DFT results

Within PBEsol, Sr6AlInO2 (Fm-3m) is found to have a unit-cell volume of 1083 Å³ and a number of atoms in the cell of 40.

Within PBEsol+D3, Ba2AlInO5 (Fmm2) is found to have a unit-cell volume of 549.7 Å³ and a number of formula units Z of 4.

Mn2Co5Be (Amm2) was studied in r2SCAN, where its unit-cell volume (Z = 2) equals 175.4 Å³.

ordered SnSe1.5Te0.5 (P3m1) was studied in PBE+D3(BJ), where its unit-cell volume (6 atoms) equals 159.0 Å³.